First-principles data

We ran DFT (r2SCAN) on Ti2VCN2 in I4/mmm and found that its density of states within about 0.2 eV of the Fermi energy is 0.399 states/eV per atom, its G_VRH is 205.2 GPa, its Young's modulus (Voigt–Reuss–Hill average) is 500.2 GPa, its elastic constant C11 is 605.6 GPa, its elastic constant C12 is 205.6 GPa and its elastic constant C13 is 129.5 GPa.
We ran PW91 on AlB2-type hafnium diboride and found that its density of states within about 0.2 eV of the Fermi energy is 0.096 states/eV per atom.